r2SCAN gives Sr2AuAl4Si3 in P-4m2 an imaginary part of the interband dielectric function at 0.5 eV of 70, an imaginary part of the interband dielectric function at 0.75 eV of 30, an imaginary part of the interband dielectric function at 1 eV of 19, an imaginary part of the interband dielectric function at 1.25 eV of 20, an imaginary part of the interband dielectric function at 1.5 eV of 24 and an imaginary part of the interband dielectric function at 2 eV of 20.

r2SCAN predicts that the (1 1 0) surface of full-Heusler Co2TiGe (remark: on (110), next to Ti) has a NH3 dissociation barrier relative to the adsorbed molecule at the r2SCAN level of 0.81 eV and an energy of the NH3 dissociation transition state with the r2SCAN functional of -0.397 eV.

r²SCAN0 predicts that Zn2Ge3O8 in P4332 has a theoretical band gap of 5.99 eV.

r2SCAN predicts that KTl2ReF8 in P2/m has a Bader partial charge averaged over K sites of 0.92 e, a Bader partial charge averaged over Tl sites of 0.86 e, a Bader partial charge averaged over Re sites of 2.91 e and a Bader partial charge averaged over F sites of -0.69 e.

r2SCAN gives monoclinic Sr2Cu3Ga2 in C2/m an unscreened Drude plasma energy of 3.96 eV, a smallest eigenvalue of the unscreened plasma frequency tensor of 2.38 eV, a lowest plasmon frequency of 11.51 eV, a localized surface plasmon resonance quality factor −ε_1/ε_2 at 633 nm of 0.34, a solar absorptance of an opaque sample of 40 % and a luminous transmittance of a 10 nm thick film of 35 %.

r²SCAN+rVV10 gives amorphous Si0.21Te0.49Se0.3 (remark: a learned potential made the glass; its conductivities tend to be high) a Cahill-Pohl lower limit to the thermal conductivity at 300 K of 0.23 W m-1 K-1, a Cahill minimum lattice thermal conductivity κ_min at high temperature of 0.23 W m-1 K-1, a longitudinal sound velocity v_l of 2.11 km s⁻¹ and a transverse speed of sound of 1.13 km s⁻¹.

r²SCAN+rVV10 gives orthorhombic Cu3GaTe4 in Pmn21 a density of states at the Fermi level with spin-orbit coupling of 0.51 per eV per atom.

HSE06 predicts that O on N's site in LiN3 in C2/m (site 4i at 0.38 0 0.26) has a donor level (+/0) above E_v of 1.90 eV, a donor ionization energy (+/0) of 3.12 eV, an acceptor ionization energy (0/−) of 2.32 eV, an acceptor level (0/−) below E_c of 2.70 eV, a double acceptor level (−/2−) above E_v of 4.69 eV and a double acceptor level (−/2−) below E_c of 0.33 eV.